Computed values

| compound | space group | method | result |
|---|---|---|---|
| In₂CrF₄ | I4/mmm, No. 139 | r²SCAN+U | quadrupole coupling size (Cr) 21.0 MHz; highest NQR line (Cr) 10.5 MHz |
| Ti₄GaP | P4/mcc, No. 124 | DFT (r2SCAN) | quadrupole coupling size (Ga) 19.6 MHz; highest NQR line (Ga) 9.80 MHz; field gradient Vzz (P) 8.33 ×10²¹ V/m²; field gradient's asymmetry (P) 0.00 |
| ordered Zr₀.₅Ti₀.₅Zn | P4/mmm, No. 123 | DFT (r2SCAN) | quadrupole coupling size (Ti) 2.84 MHz; highest NQR line (Ti) 0.608 MHz; field gradient Vzz (Zn) -0.34 ×10²¹ V/m²; field gradient's asymmetry (Zn) 0.00; quadrupole coupling size (Zn) 0.999 MHz; highest NQR line (Zn) 0.300 MHz |
| AlTi4N2S | P-6m2 | DFT (r2SCAN) | quadrupole coupling size (N) 0.082 MHz; highest NQR line (N) 0.062 MHz; field gradient Vzz (S) 3.66 ×10²¹ V/m²; field gradient's asymmetry (S) 0.00; quadrupole coupling size (S) 6.14 MHz; highest NQR line (S) 3.07 MHz |
| BiZn₂ScO₆ | R3, No. 146 | DFT (r2SCAN) | quadrupole coupling size (Sc) 4.26 MHz; highest NQR line (Sc) 0.913 MHz |
| Ti₂V₂Co | I4/mmm, No. 139 | DFT (r2SCAN) | quadrupole coupling size (V) 4.11 MHz; highest NQR line (V) 0.881 MHz; field gradient Vzz (Co) -3.26 ×10²¹ V/m²; field gradient's asymmetry (Co) 0.00; quadrupole coupling size (Co) 33.1 MHz; highest NQR line (Co) 7.09 MHz |
| BaNd2ZnS5 | I4/mcm | DFT (r2SCAN) | quadrupole coupling size (Zn) 8.78 MHz; highest NQR line (Zn) 2.63 MHz |
| MoNi₄Pd₃ | I4/mmm, No. 139 | DFT (r2SCAN) | quadrupole coupling size (Ni) 10.2 MHz; highest NQR line (Ni) 5.76 MHz |
| Y8Ge3SbTe4 | R-3m | r²SCAN+rVV10 | quadrupole coupling size (Sb) 19.8 MHz; highest NQR line (Sb) 5.93 MHz |
| Ba₃CaSb₂O₉ | P3̄m1, No. 164 | DFT (r2SCAN) | quadrupole coupling size (Sb) 91.1 MHz; highest NQR line (Sb) 27.3 MHz |
| LaMgMnSnO₆ | Pc, No. 7 | r²SCAN+U | quadrupole coupling size (La) 72.4 MHz; highest NQR line (La) 14.0 MHz; field gradient Vzz (Mn) 0.97 ×10²¹ V/m²; field gradient's asymmetry (Mn) 0.96; quadrupole coupling size (Mn) 7.73 MHz; highest NQR line (Mn) 2.06 MHz |
| nickel thiogallate | C2, No. 5 | DFT (r2SCAN) | quadrupole coupling size (Ga) 2.47 MHz; highest NQR line (Ga) 1.38 MHz |
| Zn₃Ga₃Al | P6₃/m, No. 176 | DFT (r2SCAN) | quadrupole coupling size (Ga) 5.21 MHz; highest NQR line (Ga) 2.67 MHz; field gradient Vzz (Al) 0.65 ×10²¹ V/m²; field gradient's asymmetry (Al) 0.00; quadrupole coupling size (Al) 2.29 MHz; highest NQR line (Al) 0.687 MHz |
| La2MgZn3Ge4 | P-4m2 | DFT (r2SCAN) | quadrupole coupling size (Mg) 3.44 MHz; highest NQR line (Mg) 1.03 MHz |
| MgGeP | P3̄m1, No. 164 | DFT (r2SCAN) | quadrupole coupling size (Ge) 4.05 MHz; highest NQR line (Ge) 0.674 MHz; field gradient Vzz (P) 8.83 ×10²¹ V/m²; field gradient's asymmetry (P) 0.00 |
| ordered K₀.₅Li₀.₅FeI₄ | C2/m, No. 12 | r²SCAN+U+rVV10 | quadrupole coupling size (Li) 0.027 MHz; highest NQR line (Li) 0.015 MHz; field gradient Vzz (Fe) -1.43 ×10²¹ V/m²; field gradient's asymmetry (Fe) 0.18 |
| Na₄Ba₂SrAs₄ | Immm, No. 71 | r²SCAN+rVV10 | quadrupole coupling size (Ba) 18.8 MHz; highest NQR line (Ba) 10.7 MHz; field gradient Vzz (Sr) -8.22 ×10²¹ V/m²; field gradient's asymmetry (Sr) 0.60; quadrupole coupling size (Sr) 60.6 MHz; highest NQR line (Sr) 9.81 MHz |
| K₂ZnTe₂ | Ibam, No. 72 | r²SCAN+rVV10 | quadrupole coupling size (Zn) 1.40 MHz; highest NQR line (Zn) 0.416 MHz; field gradient Vzz (Te) -22.3 ×10²¹ V/m²; field gradient's asymmetry (Te) 0.10 |
| Mg2InN | Cmcm | DFT (r2SCAN) | quadrupole coupling size (N) 0.968 MHz; highest NQR line (N) 0.789 MHz |
| C₁₂H₁₂CuN₁₀O₂ | P2₁/c, No. 14 | r²SCAN+rVV10 | quadrupole coupling size (O) 7.56 MHz; highest NQR line (O) 2.04 MHz |
| Ti₄ON | I4₁md, No. 109 | DFT (r2SCAN) | quadrupole coupling size (N) 0.127 MHz; highest NQR line (N) 0.102 MHz |
| Ba2CaPd4Sn3 | P-4m2 | DFT (r2SCAN) | quadrupole coupling size (Ca) 3.84 MHz; highest NQR line (Ca) 0.824 MHz |
| MnTi₂O₅ | C2/c, No. 15 | r²SCAN+U | quadrupole coupling size (Ti) 9.55 MHz; highest NQR line (Ti) 1.99 MHz |
| Ca(SeH)I | P6₃mc, No. 186 | r²SCAN+rVV10 | quadrupole coupling size (H) 0.123 MHz; highest NQR line (H) 0.092 MHz; field gradient Vzz (Se) 36.8 ×10²¹ V/m²; field gradient's asymmetry (Se) 0.00; field gradient Vzz (I) -4.18 ×10²¹ V/m²; field gradient's asymmetry (I) 0.00 |